Simulation summary

rhombohedral Ba₆Ru₂N₆O in #148 was studied in r²SCAN+D3(BJ), where its volume of the unit cell (hexagonal axes) equals 957.4 Å³ and its number of formula units Z equals 3. Within MS2, orthorhombic RbPSe₆ in #29 is found to have a unit cell volume of 960.3 Å³, a number of formula units Z of 4 and a volume per atom of 30.01 Å³. Within r²SCAN+D3(BJ), monoclinic CF₂OS in #14 is found to have a unit cell volume (20 atoms) of 306.5 Å³. cubic Ti₃NbN₄ in #221 was studied in vdW-DF-C09, where its cell volume (8 atoms) equals 77.86 Å³ and its volume per atom equals 9.733 Å³. orthorhombic MoCoB in #62 was studied in PBE, where its unit cell volume (12 atoms) equals 122.6 Å³. Within r2SCAN, SnSi4GeC4 in Cm is found to have a unit cell volume of 261.1 Å³ and a number of formula units Z of 2. Within CHGNet 0.3.0 (machine-learned potential), MgZn in Pmma is found to have a unit cell volume of 72.11 Å³ and a number of formula units Z of 2. Within PET-OMat-S (machine-learned potential), tetragonal NiAgIn₄ in #123 is found to have a volume of the unit cell of 135.0 Å³ and a number of formula units Z of 1.